Simulation summary

[r2SCAN] Ir4NbZn3 (space group P4/mmm): ρλ along the worst axis = 20.3 ×10⁻¹⁶ Ω m²
[r2SCAN] Au6In (space group R-3): average volume per atom = 18.2 Å³ per atom
[the RPA on the spins' coupling (on r2SCAN+U's orbitals)] Ca3Co3Fe2O12 (space group Ia-3d): E_AFM − E_FM (RPA) = -413 meV per magnetic atom, RPA superexchange coupling across one anion = -86.0 meV
[r2SCAN] Zr3SnO8 (space group P-43m): Kurtz–Perry effective second-harmonic generation coefficient d_KP = 3.89 pm/V, largest nonlinear optical coefficient d with fundamental and second harmonic polarised in the same direction = 5.32 pm/V, refractive index (RI) = 2.237, Miller's rule coefficient Δ = 0.061 pm/V
[r2SCAN] As2H3LiO7 (space group C2/m): modulus of rigidity = 25 GPa, tensile modulus = 64 GPa
[r2SCAN] Mg7In5 (space group C2/m), (001) surface: surface formation energy = 0.47 J/m²
[PBEsol] Li2Na2O4Sn (space group C2/m), +1.5% uniaxial strain along [100]: lowest ω_opt(Γ) (< 0 if imaginary) = 145.3 cm-1, orientationally averaged electronic relative permittivity ε_r,∞ = 3.205, orientationally averaged refractive index in the long-wavelength limit = 1.790
[r2SCAN] Ca2EuO6Ru (space group Pc): conduction-band density-of-states effective mass = 12 m0, effective DOS N_c (T = 300 K) = 9.8e+20 cm⁻³, CB1–CB2 separation within the CBM spin channel = 0.00 eV, hole eff. mass = 7.9 m0, valence-band density-of-states effective mass = 6.4 m0, effective valence band density of states (300 K) = 4.1e+20 cm⁻³
[GFN1-xTB (tight binding)] Bi2Se2Te (space group R3m): total-energy difference E − E_R-3m = -3.18 meV/atom
[r2SCAN] Pt2Ti3Zn2 (space group Cmmm): size of the spin moment per titanium atom with spin-orbit interaction included = 0.68 μ_B
[r2SCAN] AcClO4Se (space group C2/m): E_above_hull = 4 meV/atom, cohesive energy (E_coh) = 4.66 eV atom⁻¹, ρ = 4.92 g/cm^3, formation energy per atom including spin-orbit coupling = -1.979 eV atom⁻¹
[r2SCAN] IrNi4Zn3 (space group Pmma): Fermi-level density of states g(E_F) in the presence of SOC = 0.75 per eV per atom, atomization energy per atom with SOC = 3.79 eV atom⁻¹
[r2SCAN, against HSE06's band edges] IrSSb (space group Pca2_1), v_S defect: position of the defect's donor level below E_CBM = 1.24 eV, deepest defect transition level, from the nearer of the VBM and CBM = 0.58 eV
[r2SCAN] ScSn6V6 (space group P6/mmm): plasma frequency = 2.03 eV, rms band velocity at the Fermi level = 3.26 ×10⁵ m/s, resistivity–mean free path product (ρλ) = 41.5 ×10⁻¹⁶ Ω m², minimum unscreened plasma frequency = 1.98 eV, plasma frequency along the direction where it is highest = 2.11 eV, ρ × λ (best axis) = 35.0 ×10⁻¹⁶ Ω m²
[r2SCAN+rVV10] NaLiSnAs2 (space group C2/m): E_above_hull = 41 meV/atom, cohesive energy (E_coh) = 2.91 eV atom⁻¹, ρ = 4.01 g/cm^3, formation energy per atom including spin-orbit coupling = -0.444 eV atom⁻¹
[r2SCAN] LuMnSi (space group Pnma): unscreened Drude ħω_p = 2.07 eV, smallest principal value of unscreened ħω_p = 1.89 eV, energy of the lowest-lying plasmon = 16.58 eV, solar absorptivity of the opaque material = 49 %, luminous transmittance of a 10 nm thick film = 28 %, energy width ΔE of the hyperbolic window = 0.00 eV
[r2SCAN+rVV10] AsLa4PtS2 (space group P2/m): average volume per atom = 27.0 Å³ per atom
[r2SCAN] H3O9P3Sc2 (space group P6_3/m), at 300 K: frequency at 50% cumulative lattice thermal conductivity = 42 cm-1
[r2SCAN with HSE06 band edges] Cu2InAlSe4 (space group I-42m), Co on Cu's site (remark: further charges may be stable): E_ZPL (hole capture, initial charge 0) = 0.95 eV, d_FC (hole capture, initial charge state 0) = 0.17 eV, average phonon energy ⟨ħω⟩ for hole trapping at a defect of charge 0 = 22 meV, Huang–Rhys factor (lower bound) for hole capture in the 0 charge state = 7.4, classical barrier for nonradiative hole capture in charge state 0 = 0.93 eV, photoluminescence peak energy for radiative recombination of a valence-band hole with the defect in charge state 0 = 0.79 eV
[HSE06] BaGa2O6Te (space group C2/c): high-frequency dielectric constant = 3.40, refractive index (RI) = 1.84, optical birefringence = 0.125, sub-bandgap reflectance = 0.088, electronic polarizability = 16.6 Å³ per formula unit
[r2SCAN] BiGaO3 (space group R3c): modulus of rigidity = 39.2 GPa, tensile modulus = 106 GPa, Poisson's ratio = 0.35, ρ = 8.95 g/cm^3, bulk modulus (K) = 113 GPa, Ranganathan–Ostoja-Starzewski anisotropy index = 9.2
[r2SCAN+U+rVV10 shifted to the HSE06 gap] Cl8Fe2Pt (space group C2/m): refractive index n_b at 589 nm = 1.90, refractive index n at 27° from [100] (λ = 589 nm) = 1.99, n(589 nm) at 29° from c = 2.22
[r2SCAN] IrPt3Si4Y2 (space group P-4m2): Y-site V_zz = 3.38 ×10²¹ V/m², yttrium electric field gradient (EFG) asymmetry parameter = 0.22
[SG4] Mg2S3Te3Zn4 (space group P3m1): lowest ω_opt(Γ) (< 0 if imaginary) = 20.76 cm-1
[r2SCAN] AgS2Y (space group P3m1): electron Fröhlich coupling constant = 1.72, electron polaron stabilization energy = 63 meV, polaron mass for electrons = 1.4 m0, mean LO phonon frequency ω_LO = 36 meV
[r2SCAN] In8NiTe6 (space group Fm-3m): compression modulus = 37 GPa
[revPBE] C4CdK2N4 (space group Fd-3m): calculated E_gap = 6.12 eV
[r2SCAN] CaGe2Rh3 (space group P6/mmm): N(E_F) = 0.36 per eV per atom
[r2SCAN] ReFeNi2 (space group P-1) (remark: the magnetic order is undecided): largest atomic magnetic moment = 3.14 μ_B, μ_0M_s = 1.02 T, Fermi-level spin polarization magnitude = 32 %
[PET-OMat-S+D3(BJ) (machine-learned potential)] N2SiZn (space group R3m): formation energy per atom = -0.63 eV atom⁻¹
[HSE06] CaO3Sr2 (space group P-3m1), Cl_O defect, site 2d at 1/3 2/3 0.85: (0/+) thermodynamic transition level above the valence band edge = 4.84 eV, donor ionization energy (0/+) = 0.03 eV
[r2SCAN+U+rVV10] Br9Mo2Rb3 (space group P6_3/mmc): percentage change in lattice constant a for a volume change of 1% = 0.29, percent change in lattice parameter c per 1% change in volume = 0.41